Computed values

compound	space group	method	result	experimental value
β-beryllium nitride	-	DFT-r2SCAN	shear modulus of elasticity 189 GPa; elastic modulus 443 GPa	-
CuCo3Si8	Pm-3m, No. 221	DFT-r2SCAN	shear modulus of elasticity 85 GPa; elastic modulus 221 GPa	-
NiCo3	Pm-3m, No. 221	DFT-r2SCAN	shear modulus of elasticity 87 GPa; elastic modulus 230 GPa	-
Ni5HfGe	P4/mmm, No. 123	DFT-r2SCAN	shear modulus of elasticity 69.5 GPa; elastic modulus 185 GPa; negative ratio of transverse to axial strain 0.33; volumetric mass density 10.1 g/cc; K 182 GPa; universal anisotropy factor A_U 0.26	-
Al2ZnPtLa	P4/nmm, No. 129	DFT-r2SCAN	shear modulus of elasticity 37.9 GPa; elastic modulus 101 GPa; negative ratio of transverse to axial strain 0.33; volumetric mass density 7.57 g/cc; K 97.0 GPa; universal anisotropy factor A_U 0.41	-
Ni2P2O7	C2/m	r2SCAN+U	shear modulus of elasticity 68.5 GPa; elastic modulus 178 GPa; negative ratio of transverse to axial strain 0.30; volumetric mass density 4.18 g/cc; K 148 GPa; universal anisotropy factor A_U 0.90	density = 4.1698 g/cm³ (β, single crystal, 853 K, X-ray density, high-temperature Weissenberg X-ray)
Ta2Mo9	C2/m	DFT-r2SCAN	shear modulus of elasticity 119 GPa; elastic modulus 311 GPa; negative ratio of transverse to axial strain 0.30; volumetric mass density 11.6 g/cc; K 262 GPa; universal anisotropy factor A_U 0.26	-
ordered AuSb0.5As0.5	R-3m, No. 166	DFT-r2SCAN	shear modulus of elasticity 24.9 GPa; elastic modulus 69.1 GPa; negative ratio of transverse to axial strain 0.39; volumetric mass density 11.5 g/cc; K 102 GPa; universal anisotropy factor A_U 7.5	-
AuNdSb2	P4/nmm, No. 129	r2SCAN+rVV10	shear modulus of elasticity 32.6 GPa; elastic modulus 86.0 GPa; negative ratio of transverse to axial strain 0.32; volumetric mass density 9.69 g/cc; K 77.9 GPa; universal anisotropy factor A_U 0.26	-
ordered MgTe0.75Se0.25	Pm-3m, No. 221	DFT-r2SCAN	shear modulus of elasticity 36 GPa; elastic modulus 88 GPa	-
LaBN2	R-3c, No. 167	DFT-r2SCAN	shear modulus of elasticity 55 GPa; elastic modulus 147 GPa	-
AlPSe4	I-4, No. 82	DFT-r2SCAN	shear modulus of elasticity 15 GPa; elastic modulus 37 GPa	-
La2Fe2S5	Cmc21	DFT-r2SCAN	shear modulus of elasticity 34.2 GPa; elastic modulus 89.5 GPa; negative ratio of transverse to axial strain 0.31; volumetric mass density 4.90 g/cc; K 77.5 GPa; universal anisotropy factor A_U 0.11	density = 4.84 g/cm³ (orthorhombic, X-ray density, X-ray diffraction)
potassium trifluoroargentate(II)	Pnma, No. 62	DFT-r2SCAN	shear modulus of elasticity 15.4 GPa; elastic modulus 42.0 GPa; negative ratio of transverse to axial strain 0.36; volumetric mass density 4.23 g/cc; K 49.9 GPa; universal anisotropy factor A_U 0.84	-
WTi6O15	P21/m, No. 11	r2SCAN+rVV10	shear modulus of elasticity 63 GPa; elastic modulus 164 GPa	-
AgPd2Y3	P4/mmm, No. 123	DFT-r2SCAN	shear modulus of elasticity 31.5 GPa; elastic modulus 84.4 GPa; negative ratio of transverse to axial strain 0.34; volumetric mass density 7.32 g/cc; K 87.1 GPa; universal anisotropy factor A_U 0.02	-